DFT results

* Zr2Ta5In (space group P4/mmm, #123): PBEsol cell volume V 153.5 Å³, number of atoms in the cell 8, volume per atom 19.19 Å³
* LiZn2GaCd (space group I-4m2): r2SCAN volume of the conventional unit cell (10 atoms) 194.6 Å³
* WMoS2Se2 (space group P-6m2, #187): PET-OMAD-S+D3(BJ) (machine-learned potential) unit cell volume 104.9 Å³, number of formula units Z 1
* Cu2CoGeSe4 (space group I-4, #82): r2SCAN cell volume (16 atoms) 340.6 Å³
* B11 ZrAg (space group P4/nmm): MEAM (force field) volume of the unit cell 79.85 Å³, number of formula units Z 2, volume per atom 19.96 Å³
* HgCdS2 (space group P-4m2, #115): r2SCAN+rVV10 volume of the unit cell 101.2 Å³, number of formula units Z 1, volume per atom 25.31 Å³
* V3Se4 (space group P63/m, #176): PET-OMat-S (machine-learned potential) unit-cell volume 270.4 Å³, number of formula units Z 2
* Al2InP3 (space group P6322): r2SCAN unit-cell volume 214.0 Å³, number of atoms in the cell 12